Simulation summary

* AgCuCrF6 (space group C2/c), at 300 K: r²SCAN+U median phonon group velocity (heat-carrying modes, κ_max direction) 1.3 km s⁻¹, median lifetime of heat-carrying phonons along the direction of highest thermal conductivity 3.1 ps
* ordered In0.5Ga1.5O3 (space group Cm), at 600 K: r²SCAN κ-weighted median phonon group velocity for transport along the least conductive direction 1.6 km s⁻¹, median lifetime of heat-carrying phonons along the direction of lowest thermal conductivity 2.1 ps
* rorisite (calcium chloride fluoride), at 600 K: r²SCAN κ-weighted median phonon group velocity for transport along the least conductive direction 1.8 km s⁻¹, median lifetime of heat-carrying phonons along the direction of lowest thermal conductivity 0.99 ps
* Ba3FeSbO7 (space group I4mm), at 300 K: r²SCAN+U κ-weighted median phonon group velocity for transport along the least conductive direction 2.2 km s⁻¹, median lifetime of heat-carrying phonons along the direction of lowest thermal conductivity 38 ps
* sillimanite (Al2SiO5) (space group Pnma), at 300 K: r²SCAN κ-weighted median phonon group velocity for transport along the least conductive direction 3.0 km s⁻¹, median lifetime of heat-carrying phonons along the direction of lowest thermal conductivity 14 ps
* InSiTe (space group R-3m), at 300 K: r²SCAN+rVV10 median phonon group velocity (heat-carrying modes, κ_max direction) 1.5 km s⁻¹, median lifetime of heat-carrying phonons along the direction of highest thermal conductivity 69 ps
* CsP7 (space group Pbcm), at 300 K: r²SCAN+rVV10 κ-weighted median phonon group velocity for transport along the least conductive direction 1.3 km s⁻¹, median lifetime of heat-carrying phonons along the direction of lowest thermal conductivity 7.2 ps
* ordered Mg0.8Hg0.2S (space group R3m), at 300 K: r²SCAN κ-weighted median phonon group velocity for transport along the least conductive direction 1.4 km s⁻¹, median lifetime of heat-carrying phonons along the direction of lowest thermal conductivity 40 ps
* BaLa2Ta2N6 (space group I4/mmm), at 300 K: r²SCAN κ-weighted median phonon group velocity for transport along the least conductive direction 1.7 km s⁻¹, median lifetime of heat-carrying phonons along the direction of lowest thermal conductivity 14 ps
* HgMoO4 (space group C2/c), at 300 K: r²SCAN median phonon group velocity (heat-carrying modes, κ_max direction) 1.7 km s⁻¹, median lifetime of heat-carrying phonons along the direction of highest thermal conductivity 10 ps
* SrB2S4 (space group Cccm), at 300 K: r²SCAN median phonon group velocity (heat-carrying modes, κ_max direction) 4.4 km s⁻¹, median lifetime of heat-carrying phonons along the direction of highest thermal conductivity 4.8 ps
* LiGaW2O8 (space group P2/c), at 300 K: r²SCAN κ-weighted median phonon group velocity for transport along the least conductive direction 1.4 km s⁻¹, median lifetime of heat-carrying phonons along the direction of lowest thermal conductivity 9.6 ps
* Ba5In4Te4S7 (space group Imm2), at 300 K: r²SCAN+rVV10 median phonon group velocity (heat-carrying modes, κ_max direction) 1.1 km s⁻¹, median lifetime of heat-carrying phonons along the direction of highest thermal conductivity 11 ps
* ZnMnSi2O6 (space group C2/c), at 300 K: r²SCAN+U κ-weighted median phonon group velocity for transport along the least conductive direction 2.6 km s⁻¹, median lifetime of heat-carrying phonons along the direction of lowest thermal conductivity 8.8 ps
* CsVO3 (space group Pbcm), at 300 K: r²SCAN median phonon group velocity (heat-carrying modes, κ_max direction) 3.2 km s⁻¹
* PtSe2 (space group R-3m), at 300 K: r²SCAN+rVV10 κ-weighted median phonon group velocity for transport along the least conductive direction 0.70 km s⁻¹, median lifetime of heat-carrying phonons along the direction of lowest thermal conductivity 67 ps
* RbCr(SO4)2 (space group P-3), at 600 K: r²SCAN+U median speed of heat-carrying phonons 2.8 km s⁻¹, thermal-conductivity-weighted median phonon lifetime 0.84 ps
* BiAlS3 (space group P21/c), at 300 K: r²SCAN+rVV10 median phonon group velocity (heat-carrying modes, κ_max direction) 1.4 km s⁻¹, median lifetime of heat-carrying phonons along the direction of highest thermal conductivity 18 ps
* AuAsO4 (space group C2/c), at 300 K: r²SCAN κ-weighted median phonon group velocity for transport along the least conductive direction 1.3 km s⁻¹, median lifetime of heat-carrying phonons along the direction of lowest thermal conductivity 23 ps
* ZrTeSeS (space group P21/m), at 300 K: r²SCAN+rVV10 median phonon group velocity (heat-carrying modes, κ_max direction) 1.9 km s⁻¹, median lifetime of heat-carrying phonons along the direction of highest thermal conductivity 16 ps
* Pd2GeO6 (space group C2/m), at 600 K: r²SCAN+rVV10 κ-weighted median phonon group velocity for transport along the least conductive direction 1.5 km s⁻¹, median lifetime of heat-carrying phonons along the direction of lowest thermal conductivity 19 ps
* VP4 (vanadium tetraphosphide) (space group C2/c), at 300 K: r²SCAN κ-weighted median phonon group velocity for transport along the least conductive direction 3.1 km s⁻¹, median lifetime of heat-carrying phonons along the direction of lowest thermal conductivity 20 ps
* K2PtS2 (space group Immm), at 600 K: r²SCAN κ-weighted median phonon group velocity for transport along the least conductive direction 1.4 km s⁻¹, median lifetime of heat-carrying phonons along the direction of lowest thermal conductivity 6.0 ps
* GeS2 (germanium(IV) sulfide) (space group Ibam), at 300 K: r²SCAN+rVV10 κ-weighted median phonon group velocity for transport along the least conductive direction 1.2 km s⁻¹, median lifetime of heat-carrying phonons along the direction of lowest thermal conductivity 6.2 ps
* 1T-Gd2CCl2 (space group P-3m1), at 300 K: r²SCAN+rVV10 median phonon group velocity (heat-carrying modes, κ_max direction) 2.0 km s⁻¹, median lifetime of heat-carrying phonons along the direction of highest thermal conductivity 12 ps
* Mg2Ga2Se2S3 (space group P-3m1), at 300 K: r²SCAN+rVV10 median phonon group velocity (heat-carrying modes, κ_max direction) 2.2 km s⁻¹, median lifetime of heat-carrying phonons along the direction of highest thermal conductivity 19 ps
* KV(SO4)2 (space group R-3), at 300 K: r²SCAN+U median phonon group velocity (heat-carrying modes, κ_max direction) 2.2 km s⁻¹, median lifetime of heat-carrying phonons along the direction of highest thermal conductivity 2.2 ps
* orthorhombic silicon diarsenide (space group Pbam), at 300 K: r²SCAN+rVV10 median phonon group velocity (heat-carrying modes, κ_max direction) 2.0 km s⁻¹, median lifetime of heat-carrying phonons along the direction of highest thermal conductivity 34 ps
* CoMn2O6 (space group C2/m), at 600 K: r²SCAN+U+rVV10 κ-weighted median phonon group velocity for transport along the least conductive direction 1.7 km s⁻¹, median lifetime of heat-carrying phonons along the direction of lowest thermal conductivity 19 ps
* InSiSe3 (space group P-31m), at 600 K: r²SCAN+rVV10 median phonon group velocity (heat-carrying modes, κ_max direction) 2.0 km s⁻¹, median lifetime of heat-carrying phonons along the direction of highest thermal conductivity 7.7 ps
* CsBiO2 (space group C2/c), at 300 K: r²SCAN κ-weighted median phonon group velocity for transport along the least conductive direction 0.86 km s⁻¹, median lifetime of heat-carrying phonons along the direction of lowest thermal conductivity 9.0 ps
* ordered W0.5Mo0.5Te1.5Se0.5 (space group P-6m2), at 300 K: r²SCAN+rVV10 median phonon group velocity (heat-carrying modes, κ_max direction) 2.0 km s⁻¹, median lifetime of heat-carrying phonons along the direction of highest thermal conductivity 46 ps